DFT results

With DFT (r2SCAN), we obtain for RhCo2Ni intermetallic (#156) (remark: doubtful: it includes the strain energy of another functional's geometry) an E_form of 0.04 eV per atom.